Calculated properties

Calculations on TaTiSi (space group P3212, No. 153) with PET-OMat-S (machine-learned potential) yield a conventional cell volume (9 atoms) of 144.3 Å³.